First-principles data

Formula; Symmetry; Method; Remark; Result
RuPSe; P21/c; DFT (PBEsol); -; "cell volume (12 atoms) 192.7 Å³; volume per atom 16.06 Å³"
Br2 Cl1 O6 Sc1; C2, monoclinic; DFT (LDA); -; "volume of the conventional unit cell 409.4 Å³; number of formula units Z 2"
H4 Nd1 Pd3; Imm2, orthorhombic; r2SCAN+rVV10; -; unit cell volume (48 atoms) 522.7 Å³
C2 Ta3 V1; P6₃/mmc, hexagonal; MACE-MPA-0 (machine-learned potential); -; "unit cell volume (12 atoms) 160.6 Å³; volume per atom 13.38 Å³"
S4 Y2 Zn1; Fd3̄m, cubic; PET-OMat-S+D3(BJ) (machine-learned potential); -; cell volume (56 atoms) 1293 Å³
WMoSe4; P-6m2; optB88-vdW; -; "volume of the conventional unit cell (6 atoms) 130.0 Å³; volume per atom 21.67 Å³"
Bi6 Pb1 S10; R3̄m, rhombohedral; DFT (LDA); -; unit cell volume (hexagonal axes, Z = 3) 1263 Å³
Au2 La2 Mg1 Sn1; P3m1, trigonal; DFT (r2SCAN); -; volume of the unit cell (6 atoms) 159.7 Å³
NiB2O4; C2/c; DFT (r2SCAN); -; "unit cell volume (28 atoms) 213.6 Å³; volume per atom 7.630 Å³"
As1 Cr1 Lu1 S1; P4/nmm, tetragonal; DFT (PBEsol); -; "volume of the conventional unit cell 151.9 Å³; number of atoms in the cell 8"
Hf1 In1 Rh1 Ru1; P4/nmm, tetragonal; MACE-MPA-0 (machine-learned potential); -; "unit cell volume 134.9 Å³; number of formula units Z 2; volume per atom 16.86 Å³"
Hf7 O15 Sr1; P1̄, triclinic; DFT (r2SCAN); -; cell volume V (Z = 2) 552.9 Å³
Pd3Ru2PtSi3; Amm2; DFT (PBE); -; "unit-cell volume 260.9 Å³; number of formula units Z 2"
Ga1 Mn8 V3; P3m1, trigonal; DFT (r2SCAN); -; "cell volume V (Z = 1) 159.1 Å³; volume per atom 13.26 Å³"
Fe4 Ga1 In3 Ir8; Pm3̄m, cubic; DFT (r2SCAN); -; "unit cell volume 238.1 Å³; number of formula units Z 1"
NaLa2C3O9F; P-6m2; SevenNet-l3i5 (machine-learned potential); -; "volume of the unit cell (Z = 1) 200.0 Å³; volume per atom 12.50 Å³"
Ga1 K1 Te2; I4/mcm, tetragonal; DFT (r2SCAN); -; unit cell volume (Z = 4) 521.5 Å³
As1 N1 Ru1 Th1; P4/nmm, tetragonal; DFT (r2SCAN); -; "unit cell volume 143.8 Å³; number of formula units Z 2"
Al1 Mn5 Pt6; C2/m, monoclinic; DFT (PBEsol); not the ground state; "conventional cell volume 345.0 Å³; number of formula units Z 2"
antifluorite sodium selenide; -; DFT (LDA); -; "unit cell volume (12 atoms) 293.7 Å³; volume per atom 24.48 Å³"
Co1 Cu4 Ni3; Cmm2, orthorhombic; DFT (r2SCAN); -; "volume of the unit cell (16 atoms) 176.1 Å³; volume per atom 11.01 Å³"
P2 Sc1 Ta1; P4/mmm, tetragonal; DFT (LDA); -; "conventional cell volume 64.60 Å³; number of atoms in the cell 4"
Au1 C4 Rb1; Pmma, orthorhombic; r2SCAN+rVV10; -; "volume of the conventional unit cell 212.0 Å³; number of formula units Z 2"
YAlO3; Pnma; MACE-MPA-0+D3(BJ) (machine-learned potential); -; "unit cell volume 205.2 Å³; number of formula units Z 4"
C1 Rh3 Tb1; Pm3̄m, cubic; DFT (r2SCAN); -; volume of the unit cell (5 atoms) 71.55 Å³
Cl6 Cu3 Ti1; P31m, trigonal; r2SCAN+U+rVV10; -; "volume of the conventional unit cell (Z = 1) 210.3 Å³; volume per atom 21.03 Å³"
AgAuIn2O4; P2/m; DFT (PBEsol); -; "cell volume V 117.1 Å³; number of formula units Z 1"
Ag8SF6; R-3; DFT (PBEsol); -; "unit cell volume (hexagonal axes) 698.2 Å³; number of formula units Z 3"
RbO3I; R3m; PET-OMAD-S (machine-learned potential); -; "unit cell volume (hexagonal axes, Z = 3) 266.9 Å³; volume per atom 17.80 Å³"
As4 Ga1 In3; P3̄m1, trigonal; DFT (r2SCAN); -; "unit cell volume 177.8 Å³; number of formula units Z 1"
Co4 Nb1 W2; I4mm, tetragonal; DFT (r2SCAN); -; cell volume (Z = 2) 188.2 Å³
KPb2Cl5; P21/c; rev-vdW-DF2; it relaxed far from the starting structure; "cell volume V 873.6 Å³; number of formula units Z 4; volume per atom 27.30 Å³"